First-principles data

* MgRhIrSn [F-43m]: DFT-r2SCAN formation energy from the elements -0.53 eV atom⁻¹